DFT results

Compound	Space group	Functional	Result
Fe6NiPd	R-3m	DFT (r2SCAN)	rigidity modulus 77 GPa; E 202 GPa
Lu2I2BrCl3	C2	r²SCAN+rVV10	net spin moment 0.00 μB per atom